| Compound | Symmetry | Case | Method | Remark | Result |
|---|---|---|---|---|---|
| Ba2CdCaSe4 | P2/m | on the lattice of Ba2SrCaSe4 | PBEsol | - | wavenumber of the lowest-lying optical phonon at the Brillouin zone centre (negative if imaginary) 19.78 cm⁻¹ |
| Gd3ScC | Pm-3m | - | sX-LDA | - | net magnetization 5.23 μ_B/atom |
| Ag2InAlO4 | P-3m1 | - | r2SCAN | - | V/N 12.8 Å3/atom |
| Cs2NaCu2Cl6 | C2/m | - | r2SCAN | - | TMF 49 K; TCW 49 K; width of the magnon spectrum 100 meV |
| NiMn(SeO4)2(10-12) slab | P-3m1 | terminated by O over 2 O | r2SCAN+U | - | occupied surface-state energy relative to the VBM 0.67 eV; energy separation of unfilled surface states below the conduction-band bottom 0.15 eV; direction-averaged surface stress (tensile positive) 1.1 N/m |
| HgCdTe2(001) [zincblende (100)]/LiH(100) junction | - | - | r2SCAN+rVV10 | - | work per unit area to separate the interface into two free surfaces 0.306 J/m^2; shortest nearest-neighbor distance across the interface 2.09 Å; interface dipole 1.01 eV |
| C13H12F3NO2 | P2_1 | - | HSE06 | - | calculated energy gap 4.40 eV |
| HfVCr4 | F-43m | - | r2SCAN | - | N(EF) 0.57 per eV per atom |
| La6Al2NO | Fm-3m | - | PBEsol | doubtful | density of states within about 0.2 eV of the Fermi energy 0.456 states/eV per atom |
| HgCrTeO6 | C2/c | - | HSE06 | - | calculated energy gap 2.85 eV |
| Sr5As4 | Cmce | (110) surface, ending in half a plane of Sr over Sr and As | r2SCAN+rVV10 | - | direction-averaged surface stress (tensile positive) 0.9 N/m |
| Mn2Ni9Bi | P4/mmm | - | r2SCAN | - | calculated SOC-corrected band gap 0.00 eV |
| chalcopyrite AgFeSe2 | - | - | revTPSS | - | spin moment at the Fe site 3.19 Bohr magnetons |
| Rb2Mg5As4 | Cmcm | v_Rb defect, in the growth limit that most favours this defect | r2SCAN+rVV10 with HSE06 band edges | further charges may be stable | formation energy (EF = Eg/2) 0.62 eV |
| ScMg3In | R3m | - | r2SCAN | - | N(EF) 0.67 per eV per atom |
| BaY2Ge3O10 | P2_1/m | - | r2SCAN | - | root mean square displacement (RMSD) of Ge along the crystallographic a axis at 298 K 0.071 Å; rms vibrational amplitude of Ge in the b direction at 298 K 0.080 Å; rms displacement of Ge along c at 298 K 0.071 Å; root mean square displacement (RMSD) of O along the crystallographic a axis at 298 K 0.097 Å; rms vibrational amplitude of O in the b direction at 298 K 0.105 Å; rms displacement of O along c at 298 K 0.102 Å |
| MgAs2Te4 | R-3m | - | r2SCAN+rVV10 | - | DOS effective mass md* of the conduction band 1.2 m_e; electron effective density of states (Nc) at 300 K 3.2e+19 cm^-3; energy separation to the next conduction band 0.42 eV; effective mass of holes 0.84 m_e; mh* (DOS) 3.2 m_e; valence-band effective DOS at 300 K 1.5e+20 cm^-3 |
| BaMg2AgGa | I4mm | Rb_Ba defect, substitution level 1/5 | PET-OMat-S (machine-learned potential) | doubtful: it relaxed to a cell whose proportions differ from the given one's by over 8% | ΔE_sub 1.24 eV |
| BaLa4Ag5 | P4/mmm | - | r2SCAN | - | density 7.09 g/cm³; E_hull (compound itself excluded from the hull) 19 meV atom⁻¹; cohesive energy 3.46 eV atom⁻¹; DOS at EF 0.79 per eV per atom |
| HfV2O6 | Pbcn | bands: r2scan, kelvin: 600 | r2SCAN+DMFT on the frontier bands at 600 K, paramagnetic | - | paramagnetic bandgap Eg from DMFT in the frontier-band subspace 1.54 eV; long-lived local moment from DMFT on the frontier bands 1 Bohr magnetons |
| Mn2C | Pnnm | - | r2SCAN | - | CIELAB lightness 74; CIELAB a* 1; color parameter b* 1; chroma (C*ab) 1 |
| MgCrF6 | P312 | - | r2SCAN+U | - | site-averaged Cr spin moment (incl. induced contributions) 2 Bohr magnetons |
| ZnTiO3(0001) covered by Cr(110) | - | - | r2SCAN+rVV10 with HSE06 band edges | - | n-type Schottky barrier 1.02 eV |
| ZrCoGe3 | Cmmm | - | r2SCAN | - | density 7.42 g/cm³; E_hull (compound itself excluded from the hull) 60 meV atom⁻¹; cohesive energy 4.77 eV atom⁻¹; DOS at EF 0.30 per eV per atom |